Calculated properties

NaPdF4 (P21/c) was studied in HSE06, where its magnitude of the largest Pd magnetic moment within atomic spheres equals 0.60 μ_B.

Within PBEsol, Mn₃Au₁₁ (C2/m) is found to have a DOS within ~0.4 eV of E_F of 0.321 states/eV per atom, a spin polarization near the Fermi level of -11.30 % and a highest spin moment of any atom of 3.917 μ_B.